Computed values

Task: estimate the DFT (PBEsol) result for BaGePRh₂ in I4mm.
Answer: lowest optical-branch frequency at the BZ center (negative for an imaginary mode) 82.60 cm⁻¹, phonon-limited basal-plane resistivity at 300 K 29.58 μΩ-cm, phonon contribution to the c-axis resistivity at 300 K 50.18 μΩ-cm, electron-phonon coupling parameter 0.380 and electron MFP at 300 K 5.969 nm

Q: What does r2SCAN meta-GGA give for Ba2GaO3Br in P4/nmm?
A: The lowest optical-branch frequency at the BZ center (negative for an imaginary mode) is 34.18 cm⁻¹, the mean electronic dielectric constant ε∞ is 3.963, the mean long-wavelength refractive index is 1.991 and the birefringence Δn (ne − no) is -0.074.